Simulation summary

Formula; Symmetry; Method; Result
Hf3SnO8; P-43m; r2SCAN-L; "cell volume V 132.1 Å³; number of formula units Z 1"
ScGa2YN4; Pmm2; r2SCAN; cell volume V (8 atoms) 110.2 Å³
SbTeO; I4/mmm; SevenNet-l3i5 (machine-learned potential); "cell volume V (Z = 4) 265.6 Å³; volume per atom 22.14 Å³"
ZrS2; P63mc; r2SCAN+D4; cell volume V (6 atoms) 140.9 Å³
YFe2Ge2; I4/mmm; r2SCAN+rVV10; "cell volume V 165.2 Å³; number of formula units Z 2"
Fe3Ge; Pm-3m; r2SCAN; "cell volume V 49.16 Å³; number of atoms in the cell 4"
AuBO3; P63/mmc; r2SCAN+rVV10; "cell volume V 325.8 Å³; number of atoms in the cell 30; volume per atom 10.86 Å³"
Ba2AgAuP2; P-6m2; PBEsol; "cell volume V 149.5 Å³; number of formula units Z 1"
LaCu2; P6/mmm; r2SCAN; cell volume V (Z = 1) 62.13 Å³
Mg2GeO4; Imma; r2SCAN; "cell volume V 572.9 Å³; number of formula units Z 8; volume per atom 10.23 Å³"
CaZnSeTe; R3m; PET-MAD-S 1.6 (machine-learned potential); cell volume V (hexagonal axes, 12 atoms) 302.1 Å³
Fe3Pd; P4/mmm; r2SCAN; "cell volume V (Z = 1) 51.64 Å³; volume per atom 12.91 Å³"